chalcopyrite AgGaSe2 (I-42d) by PET-OMAD-S (machine-learned potential) → average linear thermal expansion coefficient at 300 K 7.134 10⁻⁶/K, Grüneisen constant γ at 300 K 0.743, Cp (300 K) 95.80 J/(mol K), 298.15 K entropy 165.04 J/(mol K); vs measured: linear thermal expansion coefficient 6.5 10⁻⁶/K (chalcopyrite, 301 K, average over axes, X-ray powder diffraction), standard entropy 159.6 J/(mol K) (298 K, EMF)
Ba2Al2Ge2P (C2/m) by r2SCAN meta-GGA → convex hull distance ΔE_hull 88 meV/atom, atomisation energy per atom 3.87 eV/atom, density of states at the Fermi energy 0.55 per eV per atom, band-structure Sommerfeld coefficient γ_band 9.10 mJ/(mol K²), mass density 4.46 g/cm^3
Ti2NbZn3 (P4/mmm) by PBEsol+DMFT → electronic heat capacity coefficient 18.942 mJ/(mol K²)
AlVO4 (Cmcm) by DFT (PBEsol) → average electronic part of the relative permittivity 4.142, average linear thermal expansion coefficient at 300 K 5.733 10⁻⁶/K, Grüneisen constant γ at 300 K 0.712, Cp (300 K) 103.20 J/(mol K), 298.15 K entropy 85.20 J/(mol K), long-wavelength index of refraction (isotropic average) 2.035
W3Ru3AgAl (Pmm2) by PBEsol+DMFT → electronic heat capacity coefficient 24.104 mJ/(mol K²)
Sc2MgAu4Ga (R-3m) by r2SCAN meta-GGA → convex hull distance ΔE_hull 70 meV/atom, atomisation energy per atom 4.00 eV/atom, density of states at the Fermi energy 0.40 per eV per atom, band-structure Sommerfeld coefficient γ_band 7.52 mJ/(mol K²), mass density 11.18 g/cm^3, formation enthalpy with spin-orbit coupling -0.730 eV/atom
SrB4S7 (Pmn21) by r2SCAN meta-GGA → vibrational entropy S_vib at T = 50 K 16 J/(mol K), vibrational entropy S_vib at T = 100 K 55 J/(mol K), vibrational entropy S_vib at T = 200 K 145 J/(mol K), vibrational entropy S_vib at T = 298 K 224 J/(mol K), vibrational entropy S_vib at T = 600 K 400 J/(mol K), vibrational entropy S_vib at T = 1000 K 544 J/(mol K)
Pd3Ge2 (Cmcm) by r2SCAN meta-GGA → convex hull distance ΔE_hull 40 meV/atom, atomisation energy per atom 4.45 eV/atom, density of states at the Fermi energy 0.29 per eV per atom, band-structure Sommerfeld coefficient γ_band 3.45 mJ/(mol K²), mass density 9.75 g/cm^3
Ca2Cu3AgGa4 (P-4m2) by r2SCAN meta-GGA → convex hull distance ΔE_hull 46 meV/atom, atomisation energy per atom 3.33 eV/atom, density of states at the Fermi energy 0.45 per eV per atom, band-structure Sommerfeld coefficient γ_band 10.6 mJ/(mol K²), mass density 6.05 g/cm^3
MnFeRh4Al2 (P4/mmm) by r2SCAN meta-GGA → convex hull distance ΔE_hull 0.0 meV/atom, atomisation energy per atom 5.42 eV/atom, density of states at the Fermi energy 0.12 per eV per atom, band-structure Sommerfeld coefficient γ_band 2.16 mJ/(mol K²), mass density 8.91 g/cm^3
ZnMnP2O7 (P21/c) by r²SCAN+U → vibrational entropy S_vib at T = 50 K 11 J/(mol K), vibrational entropy S_vib at T = 100 K 46 J/(mol K), vibrational entropy S_vib at T = 200 K 122 J/(mol K), vibrational entropy S_vib at T = 298 K 187 J/(mol K), vibrational entropy S_vib at T = 600 K 336 J/(mol K), vibrational entropy S_vib at T = 1000 K 463 J/(mol K)
NbSbO4 (Pc) by a learned potential, harmonic, on a structure that the potential relaxed and DFT didn't → MLIP ratio of the top to the bottom of the first phonon gap (1 if gapless) 1.05, vibrational zero-point energy calculated with a machine learning force field 64.3 meV/atom, vibrational contribution to the entropy at T = 298 K (ML potential) 125.4 J/(mol K)